Simulation summary

Q: What does MS2 give for zinc-blende ZnTe?
A: The volume of the conventional unit cell (Z = 4) is 222.7 Å³ and the volume per atom is 27.84 Å³.

Task: estimate the PBEsol result for YSeO3F (#2).
Answer: volume of the conventional unit cell (Z = 2) 191.5 Å³ and volume per atom 15.96 Å³

Q: What does PBE give for Al2O3 (#58)?
A: The volume of the conventional unit cell is 138.3 Å³ and the number of atoms in the cell is 10.

Task: estimate the r2SCAN+U+rVV10 result for K2AgNiBr6 (I4/m).
Answer: unit cell volume (Z = 2) 556.0 Å³

Task: estimate the EAM (force field) result for Ta2Co (#140).
Answer: unit cell volume 188.8 Å³ and number of atoms in the cell 12

Task: estimate the GFN1-xTB (tight binding) result for Ga2Al2P3Sb (#160).
Answer: cell volume V (hexagonal axes) 551.4 Å³, number of formula units Z 3 and volume per atom 22.97 Å³

Q: What does MEAM (force field) give for CoAl2 (#164) (remark: doubtful: it relaxed to a cell whose proportions differ from the given one's by over 8%)?
A: The unit cell volume (3 atoms) is 41.72 Å³.

Task: estimate the PET-OMAD-S (machine-learned potential) result for RbK2Bi (Fm-3m).
Answer: unit cell volume 640.3 Å³ and number of formula units Z 4

Q: What does r2SCAN+rVV10 give for AlC (#194)?
A: The unit-cell volume is 366.4 Å³ and the number of atoms in the cell is 32.

Q: What does HSE06 give for SrLu2S2H4 (#139)?
A: The unit-cell volume (18 atoms) is 263.4 Å³.

Q: What does SevenNet-l3i5 (machine-learned potential) give for RuCo6 (#148)?
A: The volume of the conventional unit cell (hexagonal axes, Z = 3) is 234.9 Å³.

Q: What does WC give for K2Zn2AsSb (P-6m2)?
A: The unit-cell volume is 170.4 Å³ and the number of formula units Z is 1.

Task: estimate the PET-OMat-S (machine-learned potential) result for CuPt-ordered InP0.5As0.5.
Answer: conventional cell volume (hexagonal axes, 12 atoms) 336.3 Å³

Task: estimate the MACE-MPA-0 (machine-learned potential) result for RbO2Cl (C2/c) (remark: doubtful: it relaxed to a cell whose proportions differ from the given one's by over 8%).
Answer: conventional cell volume 424.7 Å³ and number of atoms in the cell 16

Task: estimate the r²SCAN result for Pd2BiTe3 (#164).
Answer: unit cell volume 308.3 Å³, number of formula units Z 2 and volume per atom 25.69 Å³

Q: What does LDA give for NiNbTe (#156)?
A: The unit-cell volume (Z = 1) is 52.32 Å³.

Task: estimate the rSCAN result for beta-Zr.
Answer: unit cell volume (2 atoms) 45.61 Å³

Q: What does r2SCAN+D3(BJ)-ATM give for BeZn2S3 (Imm2)?
A: The unit cell volume (Z = 2) is 210.2 Å³ and the volume per atom is 17.52 Å³.

Q: What does r²SCAN give for YNi5B2 (#71)?
A: The volume of the conventional unit cell (16 atoms) is 176.3 Å³.

Task: estimate the r²SCAN result for Be2B2O5 (#33).
Answer: conventional cell volume 256.7 Å³, number of formula units Z 4 and volume per atom 7.130 Å³

Task: estimate the PBE result for Ge2Sn2S3Te (Pmmm).
Answer: cell volume 195.0 Å³ and number of formula units Z 1

Q: What does PBEsol give for CSi4 (Imm2)?
A: The unit cell volume (20 atoms) is 309.0 Å³.

Q: What does SevenNet-l3i5+D3(BJ) (machine-learned potential) give for Mg2CdO3 (P2/m)?
A: The unit cell volume is 130.1 Å³, the number of atoms in the cell is 12 and the volume per atom is 10.85 Å³.

Task: estimate the r²SCAN result for CaYSc2S4 (P2/m).
Answer: conventional cell volume (Z = 1) 157.0 Å³ and volume per atom 19.62 Å³